crystal  symmetry  theory  volume [Å³/atom]
TaTi₂Cr₄Mo  Pmmm, no. 47  HSE06  13.7
Cu₃VO₄  P3̄m1, no. 164  rev-vdW-DF2  12.5